Simulation summary

Crystal & Space group & Method & Magnitude of the V quadrupole coupling constant [MHz] & Highest NQR transition frequency for V [MHz] & Electric field gradient Vzz at B [×10²¹ V/m²] & Electric field gradient asymmetry η at the boron nucleus & Magnitude of the B quadrupole coupling constant [MHz] & Highest NQR transition frequency for B [MHz] \\
\hline
TiV₂Ru₅B₂ & P4/mbm, #127 & r2SCAN & 2.36 & 0.496 & 0.13 & 0.74 & 0.124 & 0.067 \\